Computed values

Al2 S2 Te1 (#160) / HSEsol / volume of the unit cell (hexagonal axes, Z = 3): 339.1 Å³ / volume per atom: 22.61 Å³